First-principles data

* trigonal Mg5Pd5Sb [P3m1]: the RPA on formation and cohesion (on r2SCAN's orbitals) formation energy in the random phase approximation -0.72 eV per atom, RPA atomization energy per atom 3.21 eV per atom